Calculated properties

r²SCAN gives BaGe₃Rh₆Si in P6̄m2 a bulk modulus of 174 GPa.
r²SCAN gives Y3Co4Al12 in P63/mmc a bulk modulus of 121 GPa.
r²SCAN predicts that K3EuSi3O8(OH)2 in Pnma has a bulk modulus of 50 GPa.
r²SCAN predicts that HfN₅Ti₅ in Cm has a bulk modulus of 241 GPa.
r²SCAN predicts that HoCoSn in Pnma has a bulk modulus of 80 GPa.
PET-OMAD-S (machine-learned potential) predicts that rutile O₂Sn has a bulk modulus of 182 GPa. Measurements on it find a bulk modulus of 212.3 GPa (cassiterite (rutile structure), 298 K, adiabatic).
r²SCAN gives Sr2Ca(AsO4)2 in R-3m a bulk modulus of 96 GPa.
r²SCAN gives CaMn6Sn6 in P6/mmm a bulk modulus of 60 GPa.